DFT results

According to r2SCAN+rVV10, bismuth (Bi) (No. 141) has a density of 10.55 g/cm³, a cohesive energy of 2.48 eV/atom and a states at Fermi level of 0.521 per eV per atom. In experiments on Bi (R-3m), the cohesive energy is 207 kJ/mol (atomisation energy). In experiments on Bi (arsenic structure, R-3m), the density is 9.75 g/cm³.
According to r²SCAN, LiScTl (No. 187) has a density of 6.88 g/cm³, an energy above competing phases of 6 meV/atom, a cohesive energy of 2.88 eV/atom and a states at Fermi level of 0.42 per eV per atom.
At the r2SCAN+rVV10 level, RbLuSe2 (No. 166) shows a density of 6.02 g/cm³, an energy above competing phases of -187 meV/atom and a cohesive energy of 4.68 eV/atom.
According to r²SCAN, NbNiPt (No. 44) has a density of 13.31 g/cm³, an energy above competing phases of 25 meV/atom, a cohesive energy of 6.10 eV/atom and a states at Fermi level of 0.72 per eV per atom.
According to r2SCAN+rVV10, ScTaCN (No. 129) has a density of 9.41 g/cm³, an energy above competing phases of -6 meV/atom, a cohesive energy of 7.76 eV/atom and a states at Fermi level of 0.15 per eV per atom.
At the GGA-PBE level, LiSr2AlSi2 (No. 115) shows a density of 3.10 g/cm³, an energy above competing phases of -17 meV/atom, a cohesive energy of 3.31 eV/atom and a states at Fermi level of 0.17 per eV per atom.
According to r²SCAN, Ca2HfTiO6 (No. 146) has a density of 5.23 g/cm³, an energy above competing phases of 48 meV/atom and a cohesive energy of 6.73 eV/atom.
At the r2SCAN+rVV10 level, lithium perrhenate (LiReO4) (No. 63) shows a density of 5.57 g/cm³, an energy above competing phases of -135 meV/atom and a cohesive energy of 5.50 eV/atom. In experiments on LiReO4 (P-1), the density is 4.81 g/cm³.